Simulation summary

C4H10Cl2NOP (P21/c); r2SCAN+rVV10; mean Bader basin volume V_Bader of C: 8.7 Å^3; mean Bader basin volume V_Bader of H: 6.7 Å^3; mean Bader basin volume V_Bader of P: 4.6 Å^3; mean Bader basin volume V_Bader of O: 19.0 Å^3; mean Bader basin volume V_Bader of N: 14.1 Å^3; mean Bader basin volume V_Bader of Cl: 32.1 Å^3
Sc4PTe3 (No. 65); r2SCAN; plasma frequency: 2.65 eV; RMS Fermi velocity: 3.63 ×10⁵ m/s; product of resistivity and mean free path: 26.7 ×10⁻¹⁶ Ω m²; ħω_p,min: 2.07 eV; largest principal value of ω_p: 3.19 eV; ρλ along the most favorable axis: 19.5 ×10⁻¹⁶ Ω m²
ZnGaAsS (No. 160); DD-RSH-CAM with spin-orbit coupling; calculated electronic band gap: 1.80 eV
In3Al13S21 (No. 8); r2SCAN; V/N: 23.3 Å3/atom
PbSn3Te4 (No. 65); r2SCAN+rVV10; band gap pressure coefficient: -69.7 meV/GPa; calculated dE_g/d ln V: 3.21 eV; calculated direct band gap deformation potential ∂E_g,dir/∂ln V: 3.19 eV; bulk modulus of elasticity: 46.0 GPa
I4/mmm In(110) on F-43m LiZnN(110); r2SCAN+rVV10 with HSE06 band edges (remark: this method failed a lab check: a barrier's change between two metals on one substrate); barrier height Φ_Bn: 0.473 eV; barrier height Φ_Bp: 1.43 eV
Hg3Al6Ge2SiAs12 (No. 23); r2SCAN+rVV10; net magnetic moment μ: 0.00 μ_B/atom
Rb3Ac2BiS6 (No. 12), substitutional Zr impurity at the Ac site (Zr(Ac)); r2SCAN+rVV10 with HSE06 band edges (remark: further charges may be stable); spectral width of the emission at T = 300 K (h⁺ capture, initial q = 0): 0.41 eV
Zr5Pb3S (No. 193), (0001) surface; the study of adsorption in HSE06 (starting from r2SCAN's structures); adsorption energy E_ads of H at the HSE06 level: -0.95 eV
amorphous Co80Nb20; r2SCAN (remark: a learned potential made the glass); isochoric specific heat capacity from harmonic phonons at 100 K: 0.219 kJ/(kg K); isochoric specific heat capacity from harmonic phonons at 150 K: 0.289 kJ/(kg K); isochoric specific heat capacity from harmonic phonons at 200 K: 0.324 kJ/(kg K); isochoric specific heat capacity from harmonic phonons at 250 K: 0.342 kJ/(kg K); isochoric specific heat capacity from harmonic phonons at 300 K: 0.353 kJ/(kg K); isochoric specific heat capacity from harmonic phonons at 400 K: 0.364 kJ/(kg K)
Ba2Cu2SeSF2 (No. 99); r2SCAN (remark: signs depend on the cell's orientation); r51 (electronic contribution): -0.04 pm/V; r13 (electronic contribution): -0.03 pm/V; r33 (electronic contribution): -0.07 pm/V
Na4CoO4 (P-1), (10-1) surface, ending in Na over NaO; r2SCAN+U; isotropic part of the surface stress tensor (positive for tension): 0.1 N/m
α-quartz SiO2, Ga-B pair (Ga(Si)–B(Si)); r2SCAN (remark: the host may rearrange around B_Si–Ga_Si(0)); E(0/-1) - E_VBM: 0.94 eV
C13H11ClO3S (No. 2); r2SCAN+rVV10; nearest-neighbour bond length d(C–H): 1.08 Å; nearest-neighbour C–C distance: 1.38 Å; nearest-neighbour bond length d(C–O): 1.39 Å; nearest-neighbour bond length d(O–S): 1.43 Å; nearest-neighbour bond length d(C–Cl): 1.73 Å
Tl2ReBr6 (P-1); r2SCAN+rVV10; V/N: 30.2 Å3/atom
C10H8CuN2O6PV (P-1); r2SCAN+rVV10; E_hull: 204 meV atom⁻¹; E_coh per atom: 5.32 eV atom⁻¹; ρ_calc: 2.18 g/cc
Y2HfIr4Ga3 (No. 115); r2SCAN; nearest-neighbour bond length d(Ir–Ga): 2.47 Å; nearest-neighbour bond length d(Hf–Ir): 2.62 Å; nearest-neighbour bond length d(Y–Ga): 3.12 Å
AgSn2GeAs4 (No. 121); r2SCAN+rVV10; average QTAIM charge of Ag: 0.10 e; average QTAIM charge of Sn: 0.73 e; average QTAIM charge of Ge: 0.50 e; average QTAIM charge of As: -0.52 e
MnPd3O6 (Cmmm); r2SCAN+U; C11: 331 GPa; C12: 152 GPa; C13: 121 GPa; C22: 348 GPa; C23: 140 GPa; C33: 290 GPa
ZrSnO3 (No. 148); r2SCAN; electronic band gap at the r2SCAN level without SOC: 2.40 eV
Na2CdGeSe3Te (No. 8); PBEsol; m_e*: 0.15 m₀
LiUBr2Cl4 (C2); r2SCAN+rVV10; Br NQCC (absolute value): 84.6 MHz; Br NQR frequency ν_NQR (highest line): 45.3 MHz
Ti3IrN (No. 63); r2SCAN; reflection dip wavelength λ_dip: 440 nm; reflectance at the dip minimum: 46 %
Co3P6O20 (No. 20); r2SCAN+U; V/N: 14.0 Å3/atom